Within GGA-PBEsol, Mn_Ti in thallium indium titanium chloride Tl2InTiCl6 [R-3, No. 148] (1-in-4 replacement) is found to have an average DOS within approximately ±0.4 eV of the Fermi level of 0.332 states/eV per atom, a spin polarization near EF of 81.15 %, a net magnetic moment of the simulation cell (spin only) of 7 μ_B and a maximum local spin moment of 4.367 μ_B.